Zr2Ir2Ga (Immm)
functional: r²SCAN
ħω_p: 4.23 eV
Fermi-surface rms average of vF: 4.12 ×10⁵ m/s
ρλ: 12.5 ×10⁻¹⁶ Ω m²
minimum plasma energy ħω_p: 3.30 eV
maximum plasma frequency: 5.04 eV
ρ × λ (best axis): 9.65 ×10⁻¹⁶ Ω m²

NaCl-type GaSb
functional: GGA-PBEsol
bulk modulus K: 65 GPa
experiment: GaSb (zincblende, F-43m): bulk modulus 56.3 GPa

IrAuZn (P4/nmm, #129)
functional: r²SCAN
bulk resistivity times mean free path along the axis where the product is largest: 21.5 ×10⁻¹⁶ Ω m²

Co₂RhIr (I-4m2, #119)
functional: r²SCAN
ħω_p: 5.02 eV
Fermi-surface rms average of vF: 3.29 ×10⁵ m/s
ρλ: 7.53 ×10⁻¹⁶ Ω m²
minimum plasma energy ħω_p: 4.92 eV
maximum plasma frequency: 5.07 eV
ρ × λ (best axis): 7.52 ×10⁻¹⁶ Ω m²

Fe₃Rh₄Pt (Pmma, #51)
functional: r²SCAN
total DOS at the Fermi energy calculated with SOC: 0.75 per eV per atom
cohesive energy including spin-orbit coupling: 5.13 eV atom⁻¹

Fe₅V(PO₄)₆ (P1, #1)
functional: r2SCAN+U
calculated Eg: 0.87 eV

TmMgSn (I4/mmm, #139)
functional: HSE
equilibrium electron-hole pair density of the undoped crystal at 300 K: 2.2e+21 cm^-3
equilibrium electron-hole pair density of the undoped crystal at 600 K: 2.2e+21 cm^-3
equilibrium electron-hole pair density of the undoped crystal at 900 K: 2.2e+21 cm^-3

Sb(SH)S (Pnma), compare: mixture
functional: LDA against the same mixture relaxed again
LDA energy relative to the mixture of competing phases: -11 meV atom⁻¹

Zn₃MnSe₄ (I-42m, #121)
functional: r2SCAN with spin–orbit coupling
magnetocrystalline anisotropy constant: 0.012 MJ/m³
MCA energy: 0.014 meV per magnetic atom

Cs₄TlCa₃Br₁₂ (Im-3m, #229)
functional: r2SCAN+rVV10
band center ε_4p − E_VBM of occupied Br states: -2.31 eV

Pd₄AuCuSn₂ (Pmmm, #47)
functional: r²SCAN
DOS within ~0.2 eV of EF: 0.550 states/eV per atom

CsH3P2O7·H2O (P-1)
functional: r2SCAN shifted to the HSE06 gap
long-wavelength refractive index: 1.52
electronic dielectric constant: 2.30
real refractive index (589 nm): 1.52
optical birefringence (λ → ∞): 0.035
birefringence at a wavelength of 589 nm: 0.036
reciprocal dispersive power: 86

enargite-type Cu₃PSe₄, Seᵢ, in the growth that favours it most
functional: r2SCAN with HSE06 band edges
remark: further charges may be stable
defect formation energy E^f for a mid-gap Fermi level: 1.88 eV

Ti₄Ru₃In (P4/mmm, #123)
functional: HSE
DOS within ~0.2 eV of EF: 0.335 states/eV per atom

Ti2Rh2SbAs (Pm), self-trapped electron
functional: r²SCAN
remark: no self-trapped carrier was found
polaron binding energy: 0.00 eV

ordered Mg₀.₅Hg₀.₅SiAs₂ (I-4, #82), hole carriers
functional: r2SCAN with spin–orbit coupling
remark: The undoped crystal's own electrons and holes change the coefficient by 10 μV/K or more up to 10¹⁸ per cm³ at 900 K, and the second set's often at heavier doping and lower temperature too. Those values hang on the gap, and on giving electrons and holes the same relaxation time. r2SCAN usually makes a gap too narrow. HSE06 gives these bands a gap of 1.46 eV
peak τ-scaled power factor σS²/τ at 300 K: 23 ×10¹⁰ W/(m K² s)
peak τ-scaled power factor σS²/τ at 600 K: 51 ×10¹⁰ W/(m K² s)
peak τ-scaled power factor σS²/τ at 900 K: 66 ×10¹⁰ W/(m K² s)